Crystal & Symmetry & Functional & Remark & Result \\
\hline
trigonal Sc₂C & P3̄m1 & r2SCAN & - & mean Sc Bader volume 17.4 Å^3; mean C Bader volume 19.3 Å^3 \\
inverse spinel NiFe₂O₄ & Imma & r2SCAN+U & - & volume per atom 10 Å^3/atom \\
monoclinic C₁₅H₁₂N₂O₂S & P2₁ & r2SCAN+rVV10 & - & hull distance 210 meV per atom; energy of cohesion 5.18 eV/atom; density ρ 1.49 g/cc \\
tetragonal Ir₂MnAl & P4/mmm & r2SCAN & without LO-TO splitting & highest phonon wavenumber at q = 0 (without LO–TO splitting) 374 cm⁻¹ \\